DFT results

## Ba2(NO3)(OH)3 (space group P-62m)
DFT-r2SCAN results
remark: signs depend on the cell's orientation
Pockels coefficient (r11): -0.43 pm/V

## ZrP2Se6 (space group R3)
r2SCAN and r2SCAN+rVV10 results
remark: signs depend on the cell's orientation
Pockels coefficient (r22): -2.43 pm/V
Pockels coefficient (r33): -0.36 pm/V
Pockels coefficient (r41): 0.35 pm/V
Pockels coefficient (r11): -0.19 pm/V
Pockels coefficient (r51): 0.11 pm/V
Pockels coefficient (r13): 0.10 pm/V

## Ge4SiS6 (space group Cc)
r2SCAN and r2SCAN+rVV10 results
remark: signs depend on the cell's orientation
Pockels coefficient (r33): 1.70 pm/V
Pockels coefficient (r42): -1.69 pm/V
Pockels coefficient (r21): 1.60 pm/V
Pockels coefficient (r51): -1.44 pm/V
Pockels coefficient (r53): -1.19 pm/V
Pockels coefficient (r31): -0.91 pm/V

## 3R-molybdenum sulfide selenide (space group R3m)
r2SCAN and r2SCAN+rVV10 results
remark: signs depend on the cell's orientation
Pockels coefficient (r33): -3.56 pm/V
Pockels coefficient (r22): 0.14 pm/V
Pockels coefficient (r13): -0.04 pm/V
Pockels coefficient (r51): -0.01 pm/V

## thallium(I) iodate (TlIO3) (space group R3m)
DFT-r2SCAN results
remark: signs depend on the cell's orientation
Pockels coefficient (r33): 4.61 pm/V
Pockels coefficient (r51): -2.88 pm/V
Pockels coefficient (r22): -0.65 pm/V
Pockels coefficient (r13): 0.65 pm/V

## Cd3Zn2TeSe4 (space group Imm2)
r2SCAN and r2SCAN+rVV10 results
remark: signs depend on the cell's orientation
Pockels coefficient (r42): 3.42 pm/V
Pockels coefficient (r23): 3.38 pm/V
Pockels coefficient (r51): -2.79 pm/V
Pockels coefficient (r13): -2.57 pm/V
Pockels coefficient (r33): 0.66 pm/V